First-principles data

Zr2CrMn2Fe (space group C2/m) was studied in GGA-PBEsol (remark: doubtful), where its mixing energy relative to Zr2CrMn3 and Zr2CrFe3 in the R-3m structure equals -4.528 meV/atom, its Poisson's ratio (Voigt–Reuss–Hill average) equals 0.338, its polycrystalline longitudinal sound velocity equals 5.795 km/s, its polycrystalline transverse sound velocity equals 2.869 km/s and its elastic Debye temperature θD equals 397.5 K.